Simulation summary

InZnZr2 in P4/mmm, tetragonal by r²SCAN -> ρλ figure of merit along the worst transport axis 22.6 ×10⁻¹⁶ Ω m²